{"compound": "Sc3SiO", "space_group": "Pm-3m", "method": "MACE-MPA-0 (machine-learned potential)", "unit cell volume (5 atoms) [Å³]": 82.08}